Computed values

Cu- and Cl-doped ZnTe (N_Cu = 10^20.6 cm⁻³, N_Cl = 10^16 cm⁻³, T_growth = 1000 °C, anion share = 1) | HSE (33% exact exchange) defect and phase energies in mass action | log10 of the solubility limit in cm⁻³ 20.56 | supersaturation (μ − μ_sat) 0.00902 eV
c-BN with 10^18.8 cm⁻³ of Be incorporated during growth at 900 °C and anion share 0 | VASP (PBEsol with hybrid band edges) | log10 of the solubility limit in cm⁻³ 13.73 | supersaturation (μ − μ_sat) 1.20 eV
crystal of CuBr with lithium doping of 10^19.4 per cm³, thermally annealed at 200 °C following 212 °C growth at anion share 1 under hydrogen at 10^−3 bar | HSE (33% exact exchange) defect energies in mass action (remark: hydrogen from H2 or its compound with the anion, whichever gives it the lower chemical potential; a lower limit) | log10 of the solubility limit in cm⁻³ 21.50
MoTe2, doped with 10^15.7 cm⁻³ Ti, grown at 675 °C with anion share 1 | VASP (PBEsol with hybrid band edges) | log10 of the solubility limit in cm⁻³ 19.03 | supersaturation (μ − μ_sat) -0.765 eV
beryllium-doped GaSb containing 46 mol% GaAs, with a dopant concentration of 10^19.62 cm⁻³, grown at 400 °C and anion share 0.7 | Our DFT code (r2SCAN) | log10 of the solubility limit in cm⁻³ 20.16 | supersaturation (μ − μ_sat) -0.199 eV
crystal of GaP with zinc doping of 10^17.2 per cm³, thermally annealed at 500 °C following 500 °C growth at anion share 0 under hydrogen at 10^−2 bar | HSE (33% exact exchange) defect and phase energies in mass action | log10 of the solubility limit in cm⁻³ 16.46 | supersaturation (μ − μ_sat) 0.204 eV
gallium-doped 4H-SiC with a doping concentration of 10^20.23 cm⁻³, grown at 2200 °C and anion share 1 | HSE06 defect energies in mass action | log10 of the solubility limit in cm⁻³ 19.59 | supersaturation (μ − μ_sat) 0.544 eV
GaSe, doped with 10^17.45 cm⁻³ Cd, grown at 750 °C with anion share 1 | HSE06 defect and phase energies in mass action | log10 of the solubility limit in cm⁻³ 16.74 | supersaturation (μ − μ_sat) 0.266 eV
crystal of GaAs with germanium doping of 10^16.4 per cm³, thermally annealed at 350 °C following 900 °C growth at anion share 0 under hydrogen at 10^−3.5 bar | Our DFT code (r2SCAN) | log10 of the solubility limit in cm⁻³ 20.35 | supersaturation (μ − μ_sat) -1.40 eV
MoS2 with 15% MoSe2, doped with 10^20.52 cm⁻³ Ti, grown at 1100 °C with anion share 0.8 | VASP (PBEsol with hybrid band edges) | log10 of the solubility limit in cm⁻³ 19.06
Ge, doped with 10^20.3 cm⁻³ Ga, grown at 900 °C | HSE (25% exact exchange in Si, 33% in Ge) defect energies with mass action | log10 of the solubility limit in cm⁻³ 20.72
CuAlS2 grown at 950 °C (anion share 1, Cu share 1) with Zn at a doping level of 10^17 cm⁻³ | Our DFT code (r2SCAN) | log10 of the solubility limit in cm⁻³ 21.20 | supersaturation (μ − μ_sat) -1.04 eV